Calculations on WPd₂ in Immm, No. 71 with EAM (force field) yield a cell volume (Z = 2) of 96.53 Å³ and a volume per atom of 16.09 Å³. With HSE12s, we obtain for Ta₂W₂Nb in I4mm, No. 107 a cell volume (10 atoms) of 169.8 Å³. Calculations on SiSeBr₂ in C2/m, No. 12 with rev-vdW-DF2 yield a cell volume of 419.6 Å³ and a number of atoms in the cell of 16. Calculations on Ni₃Al₄ in C2/m, No. 12 with PBE yield a cell volume (14 atoms) of 202.3 Å³.